Q: What does r2SCAN meta-GGA give for Ba2Ho(BO3)2Cl (P21/m)?
A: The S_vib(50 K) is 31 J/(mol K), the S_vib(100 K) is 95 J/(mol K), the S_vib(200 K) is 200 J/(mol K), the S_vib(298 K) is 281 J/(mol K), the S_vib(600 K) is 449 J/(mol K) and the S_vib(1000 K) is 589 J/(mol K).

Task: estimate the r2SCAN+rVV10 result for CsNdS2 (R-3m).
Answer: heat capacity Cv at 50 K 38.0 J/(mol K), heat capacity Cv at 100 K 68.4 J/(mol K), heat capacity Cv at 200 K 89.2 J/(mol K), heat capacity Cv at 298 K 94.8 J/(mol K), heat capacity Cv at 600 K 98.4 J/(mol K) and heat capacity Cv at 1000 K 99.2 J/(mol K)

Q: What does r2SCAN meta-GGA give for LaPdGa (P-62m)?
A: The E_hull is 16 meV/atom, the cohesive energy (E_coh) is 4.50 eV per atom, the DOS at EF is 0.71 per eV per atom, the unenhanced Sommerfeld coefficient γ is 5.04 mJ/(mol K²) and the mass per unit volume is 8.04 g cm⁻³.

Task: estimate the r2SCAN meta-GGA result for NiPdPt (Cmcm).
Answer: E_hull 46 meV/atom, cohesive energy (E_coh) 4.86 eV per atom, DOS at EF 0.79 per eV per atom, unenhanced Sommerfeld coefficient γ 5.61 mJ/(mol K²), mass per unit volume 14.36 g cm⁻³ and formation energy per atom including spin-orbit coupling -0.040 eV per atom